crystal & space group & method & remark & result \\
\hline
Se6 Sn1 W2 & Pc & r²SCAN+rVV10 & - & cell volume 434.3 Å³; number of atoms in the cell 18 \\
Cd6 S5 Se1 & R3m & r2SCAN & - & volume of the unit cell (hexagonal axes, 36 atoms) 936.4 Å³ \\
In1 Sn4 Te2 & R$\bar{3}$m & r2SCAN & - & volume of the conventional unit cell (hexagonal axes) 1490 Å³; number of formula units Z 6 \\
Al1 As4 B3 & Imm2 & PBE+D3(BJ) & - & unit-cell volume 303.5 Å³; number of atoms in the cell 16; volume per atom 18.97 Å³ \\
Ge1 O6 Pb1 Ti2 & P4mm & rev-vdW-DF2 & - & volume of the unit cell (Z = 1) 130.2 Å³ \\
Ag1 Au2 & Cmcm & r2SCAN & - & unit cell volume (12 atoms) 209.2 Å³ \\
Li4IrO4 & I4/m & r2SCAN & not the ground state & conventional cell volume 187.4 Å³; number of atoms in the cell 18; volume per atom 10.41 Å³ \\
Au1 In1 O1 & Cmme & SevenNet-l3i5 (machine-learned potential) & - & volume of the conventional unit cell 231.0 Å³; number of atoms in the cell 12; volume per atom 19.25 Å³ \\
hexagonal dinickel silicide & - & PET-OMat-S (machine-learned potential) & - & unit-cell volume 65.68 Å³; number of formula units Z 2; volume per atom 10.95 Å³ \\
B1 O4 V1 & I$\bar{4}$ & r²SCAN+U & - & unit-cell volume 167.3 Å³; number of formula units Z 2 \\
beta-tin germanium & I4$_1$/amd & PBEsol & - & conventional cell volume 74.16 Å³; number of atoms in the cell 4; volume per atom 18.54 Å³ \\
ordered Mg$_{0.25}$Cd$_{0.75}$O & Amm2 & PET-MAD-S 1.6+D3(BJ) (machine-learned potential) & - & volume of the conventional unit cell 248.4 Å³; number of atoms in the cell 16 \\
Sb2 Se2 Te1 & R$\bar{3}$m & HSE06+D3(BJ) & - & conventional cell volume (hexagonal axes) 402.5 Å³; number of atoms in the cell 15; volume per atom 26.83 Å³ \\
Ag1 Bi1 Ni3 Sb2 & Cm & PBEsol & - & unit cell volume (14 atoms) 247.9 Å³ \\
Nb1 O3 Sc1 & R$\bar{3}$ & r2SCAN & - & unit-cell volume (hexagonal axes, Z = 18) 1119 Å³ \\
Be2 Pb1 Se4 Zn1 & Pm & HSE06 & - & unit-cell volume (Z = 1) 183.4 Å³ \\